Computed values

At the r²SCAN level, NaEuHfNbO6 in #216 shows a theoretical band gap Eg of 0.1 eV.
At the r²SCAN level, the yttrium platinum boride Y2Pt6B in #164 shows a volume-specific absorption cross-section σ_abs/V of a small sphere in H₂O (400–700 nm) of 10 μm²/μm³ and a volume-specific absorption cross-section σ_abs/V of a small sphere in H₂O (700–1350 nm) of 3.5 μm²/μm³.
According to r²SCAN, Hf2Ti in Pnma has a colour parameter L* of 82, an a* value of -3, a b* of 2 and a C* (CIELAB color) of 4.
At the r²SCAN with spin–orbit coupling level, CsKCl2 in R-3m shows an energy separation between the VBM and the split-off band of 0.14 eV, a VB spin splitting of 0.00 meV, a valence-band spin-splitting coefficient α of 0.00 eV Å, a CB spin splitting of 0.00 meV and a conduction-band spin-splitting coefficient α of 0.00 eV Å.
According to r²SCAN, the strontium platinum aluminum phosphide Sr2Pt7AlP3 in #119 (remark: metallic, and in good metals electrons carry most of the heat) has a bulk-to-shear modulus ratio of 3.12, a compressional wave velocity of 4.29 km s⁻¹, a transverse acoustic velocity of 2.03 km s⁻¹, a Debye-averaged speed of sound of 2.29 km s⁻¹, a Debye temperature θD of 263 K and an amorphous limit of the lattice thermal conductivity of 0.69 W/m-K.
At the HSE06 level, the (001) surface of CaIrGa4 in Pmma (20.7 Å film) shows a work function of 3.3 eV.
According to r²SCAN+rVV10, CsSmGeSe4 in #19 has an average atomic basin volume of cesium from Bader analysis of 39.5 Å^3, an average atomic basin volume of samarium from Bader analysis of 18.9 Å^3, an average atomic basin volume of germanium from Bader analysis of 14.6 Å^3 and an average atomic basin volume of selenium from Bader analysis of 35.9 Å^3.
At the HSEsol level, the hafnium tungsten molybdenum carbide Hf2W10Mo9C21 in #189 (two widely spaced dopants) shows a near-Fermi-level density of states (DOS, window half-width ≈ 0.4 eV) of 0.242 states/eV per atom.